First-principles data

| Crystal | Space group | Theory | Remark | Result |
|---|---|---|---|---|
| BaSbSe2F | P-1, triclinic | r2SCAN with spin–orbit coupling | The undoped crystal's own electrons and holes change the coefficient by 10 μV/K or more up to 10¹⁸ per cm³ at 900 K, and the second set's often at heavier doping and lower temperature too. Those values hang on the gap, and on giving electrons and holes the same relaxation time. r2SCAN usually makes a gap too narrow. HSE06 gives these bands a gap of 1.77 eV | intrinsic Seebeck coefficient along the direction of highest electrical conductivity at 900 K -723 μV K⁻¹; S (undoped, second-best conducting axis, 900 K) -510 μV K⁻¹ |
| ZrCuAgTe3 | C2/m, monoclinic | r2SCAN with spin–orbit coupling | The undoped crystal's own electrons and holes change the coefficient by 10 μV/K or more up to 10¹⁸ per cm³ at 300 K, up to 10¹⁹ at 600 K and up to 10²⁰ at 900 K, and the second set's often at heavier doping and lower temperature too. Those values hang on the gap, and on giving electrons and holes the same relaxation time. r2SCAN usually makes a gap too narrow. HSE06 gives these bands a gap of 0.54 eV | intrinsic thermopower at 300 K 105 μV K⁻¹; intrinsic thermopower at 600 K 34 μV K⁻¹; intrinsic thermopower at 900 K 24 μV K⁻¹ |
| TaAg3Te4 | P-43m, cubic | r2SCAN with spin–orbit coupling | - | intrinsic thermopower at 900 K 411 μV K⁻¹ |
| Nb13CuO33 | C2/m, monoclinic | r2SCAN with spin–orbit coupling | The undoped crystal's own electrons and holes change the coefficient by 10 μV/K or more up to 10¹⁹ per cm³ at 900 K, and the second set's often at heavier doping and lower temperature too. Those values, of which some even have their sign reversed, hang on the gap, and on giving electrons and holes the same relaxation time. r2SCAN usually makes a gap too narrow. HSE06 gives these bands a gap of 1.95 eV; The holes are so heavy that they may hop rather than move in bands, which the calculation assumes | intrinsic Seebeck coefficient along the direction of highest electrical conductivity at 600 K -609 μV K⁻¹; intrinsic Seebeck coefficient along the direction of highest electrical conductivity at 900 K -431 μV K⁻¹; S (undoped, second-best conducting axis, 600 K) -881 μV K⁻¹; S (undoped, second-best conducting axis, 900 K) -602 μV K⁻¹; undoped Seebeck coefficient along the third-best conducting direction at 600 K -1229 μV K⁻¹; undoped Seebeck coefficient along the third-best conducting direction at 900 K -882 μV K⁻¹ |
| bismuth diselenide | C2/m, monoclinic | r2SCAN with spin–orbit coupling | The undoped crystal's own electrons and holes change the coefficient by 10 μV/K or more up to 10¹⁸ per cm³ at 600 K and up to 10¹⁹ at 900 K, and the second set's often at heavier doping and lower temperature too. Those values hang on the gap, and on giving electrons and holes the same relaxation time. r2SCAN usually makes a gap too narrow. HSE06 gives these bands a gap of 0.99 eV | intrinsic thermopower at 600 K -216 μV K⁻¹; intrinsic thermopower at 900 K -129 μV K⁻¹ |
| Pb8InRb5 | R-3m, rhombohedral | r2SCAN with spin–orbit coupling | The undoped crystal's own electrons and holes change the coefficient by 10 μV/K or more up to 10¹⁹ per cm³ at 600 K and up to 10²⁰ at 900 K, and the second set's often at heavier doping and lower temperature too. Those values hang on the gap, and on giving electrons and holes the same relaxation time. r2SCAN usually makes a gap too narrow. HSE06 gives these bands a gap of 0.50 eV | intrinsic thermopower at 300 K -135 μV K⁻¹; intrinsic thermopower at 600 K -26 μV K⁻¹ |
| PdSb2S4 | P21/c | r2SCAN with spin–orbit coupling | The undoped crystal's own electrons and holes change the coefficient by 10 μV/K or more up to 10¹⁹ per cm³ at 900 K, and the second set's often at heavier doping and lower temperature too. Those values hang on the gap, and on giving electrons and holes the same relaxation time. r2SCAN usually makes a gap too narrow. HSE06 gives these bands a gap of 1.40 eV | intrinsic Seebeck coefficient along the direction of highest electrical conductivity at 600 K 345 μV K⁻¹; intrinsic Seebeck coefficient along the direction of highest electrical conductivity at 900 K 202 μV K⁻¹; S (undoped, second-best conducting axis, 600 K) 174 μV K⁻¹; S (undoped, second-best conducting axis, 900 K) 169 μV K⁻¹; undoped Seebeck coefficient along the third-best conducting direction at 600 K -316 μV K⁻¹; undoped Seebeck coefficient along the third-best conducting direction at 900 K -233 μV K⁻¹ |
| BeHg2Te3 | Cmc21, orthorhombic | r2SCAN with spin–orbit coupling | The undoped crystal's own electrons and holes change the coefficient by 10 μV/K or more up to 10¹⁸ per cm³ at 900 K, and the second set's often at heavier doping and lower temperature too. Those values hang on the gap, and on giving electrons and holes the same relaxation time. r2SCAN usually makes a gap too narrow. HSE06 gives these bands a gap of 0.93 eV | c-axis Seebeck coefficient αc (undoped, T = 300 K) -908 μV K⁻¹; c-axis Seebeck coefficient αc (undoped, T = 600 K) -415 μV K⁻¹; c-axis Seebeck coefficient αc (undoped, T = 900 K) -232 μV K⁻¹ |
| ordered Mg0.25Hg0.75Te | P-43m, cubic | r2SCAN with spin–orbit coupling | The undoped crystal's own electrons and holes change the coefficient by 10 μV/K or more up to 10¹⁸ per cm³ at 300 K, up to 10¹⁹ at 600 K and up to 10¹⁹ at 900 K, and the second set's often at heavier doping and lower temperature too. Those values, of which some even have their sign reversed, hang on the gap, and on giving electrons and holes the same relaxation time. r2SCAN usually makes a gap too narrow. HSE06 gives these bands a gap of 0.48 eV | intrinsic thermopower at 300 K -214 μV K⁻¹; intrinsic thermopower at 600 K -122 μV K⁻¹; intrinsic thermopower at 900 K -94 μV K⁻¹ |
| CuIrSiS4 | Imma | r2SCAN with spin–orbit coupling | The undoped crystal's own electrons and holes change the coefficient by 10 μV/K or more up to 10¹⁸ per cm³ at 900 K, and the second set's often at heavier doping and lower temperature too. Those values hang on the gap, and on giving electrons and holes the same relaxation time. r2SCAN usually makes a gap too narrow. HSE06 gives these bands a gap of 2.05 eV | intrinsic thermopower at 900 K -468 μV K⁻¹ |
| Ga2HgSe2 | R-3m, rhombohedral | HSE06 with spin–orbit coupling | - | intrinsic thermopower at 900 K -216 μV K⁻¹ |
| RhCuS2 | R-3m, rhombohedral | r2SCAN with spin–orbit coupling | The undoped crystal's own electrons and holes change the coefficient by 10 μV/K or more up to 10¹⁸ per cm³ at 600 K and up to 10¹⁹ at 900 K, and the second set's often at heavier doping and lower temperature too. Those values, of which some even have their sign reversed, hang on the gap, and on giving electrons and holes the same relaxation time. r2SCAN usually makes a gap too narrow. HSE06 gives these bands a gap of 1.65 eV | intrinsic Saa(600 K) -533 μV K⁻¹; intrinsic Saa(900 K) -370 μV K⁻¹; c-axis Seebeck coefficient αc (undoped, T = 600 K) -347 μV K⁻¹; c-axis Seebeck coefficient αc (undoped, T = 900 K) -232 μV K⁻¹ |
| IrPTe | P213, cubic | HSE06 with spin–orbit coupling | - | intrinsic thermopower at 900 K 304 μV K⁻¹ |
| Ag4SiO4 | P42/n | r2SCAN with spin–orbit coupling | The undoped crystal's own electrons and holes change the coefficient by 10 μV/K or more up to 10¹⁸ per cm³ at 900 K, and the second set's often at heavier doping and lower temperature too. Those values hang on the gap, and on giving electrons and holes the same relaxation time. r2SCAN usually makes a gap too narrow. HSE06 gives these bands a gap of 1.84 eV | intrinsic thermopower at 600 K -240 μV K⁻¹; intrinsic thermopower at 900 K -228 μV K⁻¹ |
| kermesite (Sb2OS2) | P-1 | r2SCAN with spin–orbit coupling | - | intrinsic thermopower at 900 K -572 μV K⁻¹ |
| beryllium diphosphide | P21/c, monoclinic | HSE06 with spin–orbit coupling | - | intrinsic thermopower at 900 K 0 μV K⁻¹ |
| Zn3YN3 | P63/mmc, hexagonal | r2SCAN with spin–orbit coupling | The undoped crystal's own electrons and holes change the coefficient by 10 μV/K or more up to 10¹⁸ per cm³ at 900 K, and the second set's often at heavier doping and lower temperature too. Those values hang on the gap, and on giving electrons and holes the same relaxation time. r2SCAN usually makes a gap too narrow. HSE06 gives these bands a gap of 1.84 eV | intrinsic Saa(600 K) -431 μV K⁻¹; intrinsic Saa(900 K) -259 μV K⁻¹; c-axis Seebeck coefficient αc (undoped, T = 600 K) -801 μV K⁻¹; c-axis Seebeck coefficient αc (undoped, T = 900 K) -574 μV K⁻¹ |
| In3AsTe3 | Cm, monoclinic | r2SCAN with spin–orbit coupling | The undoped crystal's own electrons and holes change the coefficient by 10 μV/K or more up to 10¹⁸ per cm³ at 300 K, up to 10¹⁹ at 600 K and up to 10²⁰ at 900 K, and the second set's often at heavier doping and lower temperature too. Those values, of which some even have their sign reversed, hang on the gap, and on giving electrons and holes the same relaxation time. r2SCAN usually makes a gap too narrow. HSE06 gives these bands a gap of 0.37 eV | intrinsic Seebeck coefficient along the direction of highest electrical conductivity at 300 K -13 μV K⁻¹; intrinsic Seebeck coefficient along the direction of highest electrical conductivity at 600 K 8 μV K⁻¹; intrinsic Seebeck coefficient along the direction of highest electrical conductivity at 900 K 9 μV K⁻¹; S (undoped, second-best conducting axis, 300 K) -161 μV K⁻¹; S (undoped, second-best conducting axis, 600 K) -136 μV K⁻¹; S (undoped, second-best conducting axis, 900 K) -139 μV K⁻¹ |
| Ag8Te3Se | P1 | HSE06 with spin–orbit coupling | - | undoped Seebeck coefficient along the third-best conducting direction at 300 K -153 μV K⁻¹; undoped Seebeck coefficient along the third-best conducting direction at 600 K -98 μV K⁻¹; undoped Seebeck coefficient along the third-best conducting direction at 900 K -80 μV K⁻¹ |
| ZnN2H6Se4 | P21, monoclinic | r2SCAN with spin–orbit coupling | The undoped crystal's own electrons and holes change the coefficient by 10 μV/K or more up to 10¹⁸ per cm³ at 900 K, and the second set's often at heavier doping and lower temperature too. Those values hang on the gap, and on giving electrons and holes the same relaxation time. r2SCAN usually makes a gap too narrow. HSE06 gives these bands a gap of 1.80 eV | intrinsic thermopower at 600 K -645 μV K⁻¹; intrinsic thermopower at 900 K -518 μV K⁻¹ |
| Ba2NBr | R-3m, rhombohedral | r2SCAN with spin–orbit coupling | The undoped crystal's own electrons and holes change the coefficient by 10 μV/K or more up to 10¹⁸ per cm³ at 900 K, and the second set's often at heavier doping and lower temperature too. Those values hang on the gap, and on giving electrons and holes the same relaxation time. r2SCAN usually makes a gap too narrow. HSE06 gives these bands a gap of 1.90 eV | intrinsic Saa(900 K) -531 μV K⁻¹; c-axis Seebeck coefficient αc (undoped, T = 900 K) -643 μV K⁻¹ |
| Zn2BaSb2 | Pnma, orthorhombic | r2SCAN with spin–orbit coupling | The undoped crystal's own electrons and holes change the coefficient by 10 μV/K or more up to 10¹⁹ per cm³ at 300 K, up to 10²⁰ at 600 K and up to 10²⁰ at 900 K, and the second set's often at heavier doping and lower temperature too. Those values, of which some even have their sign reversed, hang on the overlap, and on giving electrons and holes the same relaxation time. r2SCAN can close a real gap. HSE06 gives these bands a gap of 0.05 eV | intrinsic Saa(300 K) 64 μV K⁻¹; intrinsic Saa(600 K) 91 μV K⁻¹; intrinsic Saa(900 K) 94 μV K⁻¹; intrinsic Seebeck coefficient along the b axis at 300 K -117 μV K⁻¹; intrinsic Seebeck coefficient along the b axis at 600 K -138 μV K⁻¹; intrinsic Seebeck coefficient along the b axis at 900 K -138 μV K⁻¹ |
| Zn2Sr2O2TeSe | P3m1, trigonal | HSE06 with spin–orbit coupling | - | intrinsic Saa(900 K) -182 μV K⁻¹; c-axis Seebeck coefficient αc (undoped, T = 900 K) -1023 μV K⁻¹ |
| copper barium tin sulfide | P3121, trigonal | HSE06 with spin–orbit coupling | - | intrinsic Saa(900 K) -561 μV K⁻¹; c-axis Seebeck coefficient αc (undoped, T = 900 K) -814 μV K⁻¹ |